crystal	symmetry	method	result
rhombohedral Pb2SnZn2S5	R3m	PBEsol	unit cell volume (hexagonal axes, 30 atoms) 634.6 Å³
tetragonal Li4SrN2	I4_1/amd	r2SCAN	unit cell volume 387.2 Å³; number of formula units Z 4; volume per atom 13.83 Å³
orthorhombic W2IrCo2B5	Imm2	PBE	unit cell volume (Z = 2) 201.2 Å³
tetragonal TaO2	I4_1/a	r2SCAN+SOC	unit cell volume 1123 Å³; number of atoms in the cell 96